Computed values

When tetragonal HgAs₄ (space group P4₁2₁2, no. 92) is calculated with r²SCAN, the total magnetic moment is 0.00 μB/formula unit. We ran r²SCAN+U on CaAgNiReO6 (space group P21) and found that its magnetic moment is 0.00 μB/formula unit. We ran rev-vdW-DF2 on trigonal Sn₂Ca₂S₃I₂ (space group P3̄m1, no. 164) and found that its net moment is 0.00 μB/formula unit. When Bi2Hg3O6 (space group R-3c) is calculated with r²SCAN+rVV10, the total magnetic moment per formula unit is 0.00 μB.